| Crystal | Symmetry | Case | Theory | Remark | E<sub>a</sub>(N<sub>2</sub>(g) dissociative adsorption, RPBE) [eV] |
|---|---|---|---|---|---|
| Ho<sub>2</sub>Co<sub>2</sub>Al | Immm | (001) facet | RPBE | on (001), nearest to Co and Ho | 0.59 |